Computed values

According to optB88-vdW, MgNiO$_2$ (magnesium nickel oxide) [Pmmm] has a magnetic moment of 0.00 μB per atom. According to r2SCAN meta-GGA, ScNb2C2 [C2/c] has a bulk modulus of 187 GPa.